DFT results

According to r²SCAN, Mg2RhP (Fm-3m) has a volume of the conventional unit cell of 247.4 Å³, a number of atoms in the cell of 16 and a volume per atom of 15.46 Å³. At the vdW-DF-cx level, trigonal Ba3HfTi2O9 (No. 164) shows a cell volume V of 199.3 Å³ and a number of atoms in the cell of 15. At the r²SCAN level, orthorhombic Cr2IrB2 (No. 71) shows a volume of the conventional unit cell of 105.7 Å³ and a number of atoms in the cell of 10. At the DFT-LDA level, Sr2IrAuC (P4/mmm) shows a volume of the unit cell (5 atoms) of 106.8 Å³. According to GGA-PBEsol, CuAlSeTe (R3m) has a volume of the unit cell (hexagonal axes) of 292.8 Å³, a number of atoms in the cell of 12 and a volume per atom of 24.40 Å³. At the HSE level, Sc4Ag4AlIn3 (Imm2) shows a unit cell volume of 493.9 Å³ and a number of formula units Z of 2. According to vdW-DF-C09, cubic perovskite BaNbO3 (No. 221) has a conventional cell volume of 68.06 Å³ and a number of atoms in the cell of 5. According to GGA-PBEsol, PbGeGa2F10 (C2) has a cell volume (28 atoms) of 413.7 Å³.